DFT results

## palladium(IV) fluoride (Cmce, no. 64)
r2SCAN+D3(BJ)-ATM results
unit cell volume (20 atoms): 239.3 Å³

## KTiO2 (I-4, no. 82)
r2SCAN+U results
unit cell volume: 261.4 Å³
number of formula units Z: 4
volume per atom: 16.34 Å³

## FeSO4 (Pmn21)
SevenNet-l3i5 (machine-learned potential) results
remark: not the ground state
unit cell volume (Z = 2): 140.9 Å³

## Ag5Ge (C2/m, no. 12)
r2SCAN results
unit cell volume: 208.1 Å³
number of atoms in the cell: 12
volume per atom: 17.34 Å³

## Mg3HgO4 (P-43m, no. 215)
PBEsol results
unit cell volume: 105.1 Å³
number of atoms in the cell: 8

## B2 ZrRu (Pm-3m)
PET-MAD-S 1.6 (machine-learned potential) results
unit cell volume: 34.98 Å³
number of formula units Z: 1
volume per atom: 17.49 Å³

## Ba2LaNbO6 (Fm-3m)
PET-OMat-S (machine-learned potential) results
unit cell volume: 676.8 Å³
number of formula units Z: 4

## Mg3P2 (P-3m1)
SevenNet-0 (machine-learned potential) results
unit cell volume (Z = 1): 98.22 Å³